{"compound": "Zn₂MgSSe₂", "space_group": "Cm", "method": "SevenNet-l3i5 (machine-learned potential)", "unit cell volume [Å³]": 281.9, "number of formula units Z": 2}
{"compound": "PdLiCsO₂", "space_group": "C2/m", "method": "DFT-PBEsol", "volume of the conventional unit cell [Å³]": 361.6, "number of atoms in the cell": 20}
{"compound": "K₂Cs₂OBr₂", "space_group": "I4/mmm", "method": "SCAN", "unit-cell volume (Z = 2) [Å³]": 496.1}
{"compound": "Ni3Tl2Se2", "space_group": "R-3m", "method": "DFT (r2SCAN)", "conventional cell volume (hexagonal axes) [Å³]": 391.9, "number of formula units Z": 3, "volume per atom [Å³]": 18.66}
{"compound": "Al₃CuMg₃Ge₂", "space_group": "P6̄2m", "method": "revTPSS", "cell volume V (9 atoms) [Å³]": 153.2}
{"compound": "B1 PbTe", "method": "PET-MAD-S 1.6 (machine-learned potential)", "volume of the conventional unit cell (Z = 4) [Å³]": 281.2}
{"compound": "Cs3MgInSn3", "space_group": "P21/m", "method": "DFT (r2SCAN)", "unit cell volume [Å³]": 746.9, "number of atoms in the cell": 16}
{"compound": "Ti₃MnMg₂O₈", "space_group": "R3̄m", "method": "DFT (r2SCAN)", "unit cell volume (hexagonal axes, Z = 3) [Å³]": 463.3, "volume per atom [Å³]": 11.03}
{"compound": "ordered In₀.₆Ga₀.₄Sb", "space_group": "R3m", "method": "MACE-MPA-0 (machine-learned potential)", "volume of the conventional unit cell (hexagonal axes) [Å³]": 1008, "number of atoms in the cell": 30}
{"compound": "SnGe₃O₈", "space_group": "P2", "method": "SevenNet-l3i5 (machine-learned potential)", "unit cell volume [Å³]": 122.6, "number of formula units Z": 1}
{"compound": "ordered Ba₀.₅Ca₀.₅Be₂P₂", "space_group": "Cmmm", "method": "DFT (r2SCAN)", "unit cell volume [Å³]": 339.8, "number of atoms in the cell": 20}
{"compound": "InNiSr", "space_group": "Pnma", "method": "DFT-PBEsol", "cell volume V [Å³]": 269.4, "number of formula units Z": 4, "volume per atom [Å³]": 22.45}
{"compound": "KTe", "space_group": "P6₃/mmc", "method": "DFT-PBE", "volume of the unit cell (8 atoms) [Å³]": 345.1}
{"compound": "Heusler VRu₂Si", "method": "r2SCAN0", "unit cell volume [Å³]": 201.9, "number of formula units Z": 4}
{"compound": "NbGaCS", "space_group": "R3m", "method": "DFT (r2SCAN)", "unit-cell volume (hexagonal axes, 12 atoms) [Å³]": 165.7}
{"compound": "BiPbRb", "space_group": "P6₃mc", "method": "r2SCAN+D3(BJ)", "unit cell volume [Å³]": 249.9, "number of atoms in the cell": 6, "volume per atom [Å³]": 41.65}
{"compound": "InTi₄SiN₂", "space_group": "P6̄m2", "method": "r2SCAN+SOC", "conventional cell volume [Å³]": 106.4, "number of atoms in the cell": 8}
{"compound": "ZrS₂", "space_group": "R3̄m", "method": "HSE06+D3(BJ)", "cell volume (hexagonal axes, 18 atoms) [Å³]": 389.4, "volume per atom [Å³]": 21.63}
{"compound": "Zn₃Cd₃S₂Te₄", "space_group": "Cm", "method": "r2SCAN+D3(BJ)-ATM", "cell volume V (24 atoms) [Å³]": 674.0}
{"compound": "Ga₇Fe₂₁O₄₀", "space_group": "P1", "method": "DFT (r2SCAN)", "cell volume (Z = 1) [Å³]": 724.2, "volume per atom [Å³]": 10.65}
{"compound": "Ni₄Ti₃Ge₄", "space_group": "Immm", "method": "PET-OMat-S (machine-learned potential)", "unit cell volume [Å³]": 308.3, "number of formula units Z": 2, "volume per atom [Å³]": 14.01}
{"compound": "Lu2TeS", "space_group": "R3m", "method": "r2SCAN+D3(BJ)-ATM", "cell volume V (hexagonal axes) [Å³]": 272.5, "number of formula units Z": 3}
{"compound": "MoThHgSe₆", "space_group": "P6̄2c", "method": "r2SCAN+rVV10", "conventional cell volume (18 atoms) [Å³]": 403.4}
{"compound": "rock-salt YTe", "space_group": "Fm-3m", "method": "PET-MAD-S 1.6 (machine-learned potential)", "unit cell volume [Å³]": 233.0, "number of formula units Z": 4}
{"compound": "PbRe2O6", "space_group": "R-3m", "method": "PET-MAD-S 1.6 (machine-learned potential)", "unit-cell volume (hexagonal axes, Z = 9) [Å³]": 1045, "volume per atom [Å³]": 12.90}
{"compound": "Ti2Si3C5", "space_group": "R3m", "method": "DFT (r2SCAN)", "unit cell volume (hexagonal axes, Z = 3) [Å³]": 342.8}
{"compound": "RbNa2As", "space_group": "Fm-3m", "method": "vdW-DF3-opt1", "unit cell volume (16 atoms) [Å³]": 413.5}
{"compound": "1H-AlCaSi", "space_group": "P6̄m2", "method": "DFT-PBE", "volume of the unit cell (3 atoms) [Å³]": 66.95, "volume per atom [Å³]": 22.32}
{"compound": "LiCuInAlTe2S2", "space_group": "P1", "method": "r2SCAN+SOC", "unit cell volume (Z = 1) [Å³]": 198.2}
{"compound": "SnPb₃Cd₂S₆", "space_group": "P3m1", "method": "DFT (r2SCAN)", "conventional cell volume (Z = 1) [Å³]": 287.7}
{"compound": "phenacite (Be₂SiO₄)", "method": "DFT (r2SCAN)", "volume of the conventional unit cell (hexagonal axes, Z = 18) [Å³]": 1109, "volume per atom [Å³]": 8.800}
{"compound": "MnNbC2", "space_group": "Amm2", "method": "DFT-PBEsol", "unit-cell volume [Å³]": 73.26, "number of atoms in the cell": 8}